{"compound": "RbTlTe", "space_group": "P31m, no. 157", "method": "r2SCAN+rVV10", "volume of the conventional unit cell [Å³]": 349.1, "number of formula units Z": 3}
{"compound": "NaV4O10", "space_group": "P21/c", "method": "r2SCAN+U", "volume of the conventional unit cell (60 atoms) [Å³]": 762.0, "volume per atom [Å³]": 12.70}
{"compound": "α-GeTe", "method": "r2SCAN+rVV10", "volume of the conventional unit cell (hexagonal axes) [Å³]": 163.0, "number of formula units Z": 3}
{"compound": "In2NP", "space_group": "P-3m1, no. 164", "method": "r2SCAN+rVV10", "volume of the conventional unit cell [Å³]": 66.26, "number of atoms in the cell": 4}
{"compound": "CaAgBi", "space_group": "Pnma, no. 62", "method": "r2SCAN+D3(BJ)-ATM", "volume of the conventional unit cell [Å³]": 313.5, "number of formula units Z": 4, "volume per atom [Å³]": 26.12}
{"compound": "InGa3P4", "space_group": "Pmm2, no. 25", "method": "PBEsol+D3(BJ)", "volume of the conventional unit cell [Å³]": 169.3, "number of formula units Z": 1}
{"compound": "hexagonal CsMgCl3", "space_group": "P63/mmc", "method": "GGA-PBEsol", "volume of the conventional unit cell [Å³]": 275.6, "number of atoms in the cell": 10}
{"compound": "Li3GdAs2", "space_group": "P-3m1, no. 164", "method": "HSE", "volume of the conventional unit cell (Z = 1) [Å³]": 106.1}